{"compound": "Zn₂SnS₄", "space_group": "No. 121", "system": "p-type carriers", "method": "HSE06 + spin-orbit coupling", "highest power factor normalised by the relaxation time at 300 K [×10¹⁰ W/(m K² s)]": 19, "highest power factor normalised by the relaxation time at 600 K [×10¹⁰ W/(m K² s)]": 53, "highest power factor normalised by the relaxation time at 900 K [×10¹⁰ W/(m K² s)]": 80}